First-principles data

Task: estimate the r2SCAN+U result for rhombohedral Nb<sub>3</sub>Mo(PO<sub>4</sub>)<sub>6</sub> (space group R3).
Answer: on-site magnetic moment m_Mo 1.76 μ_B

Q: What does r2SCAN+U give for triclinic U<sub>2</sub>I<sub>6</sub>Br (space group P1)?
A: The on-site magnetic moment m_Br is -0.05 μ_B.

Task: estimate the r2SCAN meta-GGA result for orthorhombic AgNb<sub>14</sub>O<sub>36</sub> (space group Immm).
Answer: on-site magnetic moment m_Ag 0.33 μ_B

Q: What does r2SCAN meta-GGA give for tetragonal La<sub>5</sub>Zn<sub>2</sub>Sb (space group I4/mcm)?
A: The on-site magnetic moment m_Zn is 0.06 μ_B.

Task: estimate the r2SCAN meta-GGA result for monoclinic La<sub>3</sub>RhGa (space group C2/m).
Answer: on-site magnetic moment m_Rh 0.04 μ_B

Task: estimate the r2SCAN+rVV10 result for Rb3Cr2NpSe6 (space group C2/m).
Answer: on-site magnetic moment m_Cr 3.10 μ_B and on-site magnetic moment m_Np 3.61 μ_B

Task: estimate the r2SCAN meta-GGA result for LiCeU2Se4 (space group P2/m).
Answer: on-site magnetic moment m_Ce -1.00 μ_B

Q: What does r2SCAN+U+rVV10 give for rhombohedral KNa<sub>2</sub>CrBr<sub>6</sub> (space group R3)?
A: The on-site magnetic moment m_Cr is 2.92 μ_B.

Task: estimate the r2SCAN meta-GGA result for Cr5Ir (space group P4/mmm).
Answer: on-site magnetic moment m_Ir 0.15 μ_B

Task: estimate the r2SCAN+U result for hexagonal NaBaCe<sub>2</sub>(CO<sub>3</sub>)<sub>4</sub>F (space group P6<sub>3</sub>/mmc).
Answer: on-site magnetic moment m_Ce 0.94 μ_B

Task: estimate the r2SCAN+U result for CrNbVO6 (space group P42nm).
Answer: on-site magnetic moment m_Cr 2.39 μ_B, on-site magnetic moment m_Nb 0.04 μ_B and on-site magnetic moment m_V 0.90 μ_B

Q: What does r2SCAN+rVV10 give for hexagonal Y<sub>6</sub>IrAs<sub>2</sub> (space group P-62m)?
A: The on-site magnetic moment m_Ir is 0.10 μ_B.